Simulation summary

With r²SCAN, we obtain for Ga3N2 [P-3m1] an average volume per atom of 13.1 Å³/atom.